Simulation summary

formula & symmetry & theory & remark & result \\
\hline
IrGe & Pnma, #62 & GGA-PBEsol & - & cell volume 123.5 Å³; number of atoms in the cell 8 \\
Nb$_{3}$Ti$_{2}$Mo$_{4}$ & P$\bar{3}$m1, #164 & r2SCAN meta-GGA & - & unit cell volume 148.0 Å³; number of atoms in the cell 9; volume per atom 16.45 Å³ \\
Cu$_{3}$VSe$_{3}$S & R3m, #160 & GGA-PBEsol & - & unit cell volume (hexagonal axes, 24 atoms) 485.1 Å³; volume per atom 20.21 Å³ \\
Sr$_{3}$In$_{2}$As$_{4}$ & Pnnm, #58 & r²SCAN+rVV10 & - & unit cell volume 513.4 Å³; number of formula units Z 2 \\
BaPtSn & P213 & GGA-PBEsol & - & unit cell volume 354.7 Å³; number of formula units Z 4 \\
NpIr2B2C & I4/mmm & r2SCAN meta-GGA & - & unit cell volume 151.7 Å³; number of formula units Z 2 \\
zircon-type LuCrO$_{4}$ & - & r²SCAN+U & - & volume of the conventional unit cell (Z = 4) 302.6 Å³; volume per atom 12.61 Å³ \\
ordered Rb$_{0.5}$K$_{0.5}$Na$_{0.5}$Li$_{0.5}$Te & Pmm2, #25 & GGA-PBEsol & - & cell volume (6 atoms) 198.5 Å³; volume per atom 33.09 Å³ \\
Mn2TaMoO6 & R3 & r²SCAN+U & - & unit cell volume (hexagonal axes) 350.7 Å³; number of atoms in the cell 30; volume per atom 11.69 Å³ \\
NbPd$_{6}$Te & P4/mmm, #123 & r2SCAN meta-GGA & - & unit cell volume (8 atoms) 129.4 Å³ \\
MoSe$_{3}$ & Imma, #74 & PET-OMAD-S (machine-learned potential) & - & unit cell volume (16 atoms) 350.5 Å³ \\
BaPt$_{2}$B$_{2}$C & I4/mmm, #139 & DFT-LDA & - & cell volume (12 atoms) 164.8 Å³ \\
MgZn4Te5 & I-4 & HSEsol & - & cell volume 578.4 Å³; number of atoms in the cell 20 \\
Sc4Pt4BiSb3 & P-43m & r2SCAN meta-GGA & - & conventional cell volume 260.3 Å³; number of atoms in the cell 12; volume per atom 21.69 Å³ \\
NiSi$_{2}$ & I4/mmm, #139 & r2SCAN meta-GGA & - & unit cell volume 75.12 Å³; number of formula units Z 2 \\
Hf3NbC2N2 & Pmm2 & BEEF-vdW & - & cell volume V 95.03 Å³; number of formula units Z 1; volume per atom 11.88 Å³ \\
Ag$_{2}$WTe$_{4}$ & I$\bar{4}$2m, #121 & DFT-LDA & - & unit-cell volume 402.3 Å³; number of formula units Z 2 \\
trigonal Ge6 S1 Se1 Te4 & P3m1, trigonal & rVV10 & - & unit cell volume 326.6 Å³; number of formula units Z 1; volume per atom 27.22 Å³ \\
ordered Sn$_{0.125}$Ge$_{0.625}$Si$_{0.25}$ & R3m, #160 & HSE12 & - & volume of the unit cell (hexagonal axes, 24 atoms) 562.4 Å³ \\
SiO$_{2}$ & C222$_{1}$, #20 & DFT-LDA & - & unit cell volume 350.5 Å³; number of atoms in the cell 24; volume per atom 14.60 Å³ \\
Sb$_{3}$GaAlN$_{5}$ & R3m, #160 & GGA-PBEsol & - & unit-cell volume (hexagonal axes) 439.8 Å³; number of atoms in the cell 30 \\
Ag$_{3}$Br$_{2}$F & Cmc2$_{1}$, #36 & r2SCAN meta-GGA & - & cell volume (24 atoms) 518.2 Å³ \\
Ir$_{5}$Ni$_{4}$ & I4/mmm, #139 & GGA-PBEsol & - & unit-cell volume 228.3 Å³; number of atoms in the cell 18 \\
Rh$_{2}$Cu$_{3}$ & R$\bar{3}$m, #166 & optB88-vdW & - & unit-cell volume (hexagonal axes, 15 atoms) 207.1 Å³ \\
ordered CdS$_{0.25}$Se$_{0.5}$Te$_{0.25}$ & P3m1, #156 & r2SCAN meta-GGA & - & conventional cell volume 235.7 Å³; number of atoms in the cell 8 \\
Pt$_{2}$CuAl & P4/mmm, #123 & EAM (force field) & doubtful: it relaxed to a cell whose proportions differ from the given one's by over 8% & volume of the conventional unit cell 55.98 Å³; number of formula units Z 1 \\
Ti3Co2Al & P4/mmm & EAM (force field) & - & volume of the unit cell 91.38 Å³; number of formula units Z 1 \\
Zn5Al18O32 & R3m & HSE06 hybrid DFT & - & unit-cell volume (hexagonal axes, Z = 3) 1549 Å³; volume per atom 9.390 Å³ \\
Re$_{2}$FeNi$_{12}$Rh$_{8}$B$_{6}$ & Fm$\bar{3}$m, #225 & r2SCAN meta-GGA & - & volume of the conventional unit cell 1267 Å³; number of formula units Z 4 \\
Ta$_{4}$Ru$_{5}$Ge & P4/mmm, #123 & r2SCAN meta-GGA & - & cell volume (10 atoms) 152.9 Å³; volume per atom 15.29 Å³ \\
IAtCl$_{2}$ & P$\bar{1}$, #2 & r²SCAN+D3(BJ) & - & unit cell volume 284.9 Å³; number of atoms in the cell 8 \\
Ag$_{2}$S & Cmcm, #63 & r2SCAN meta-GGA & - & cell volume 245.2 Å³; number of formula units Z 4 \\